Simulation summary

Within r²SCAN, rhombohedral Ag₂GeWO₆ (space group R3) is found to have a cell volume (hexagonal axes, 30 atoms) of 380.4 Å³. Within GGA-PBEsol, orthorhombic Hg₂Pb₂MgTe₅ (space group Imm2) is found to have a unit cell volume (Z = 2) of 776.2 Å³.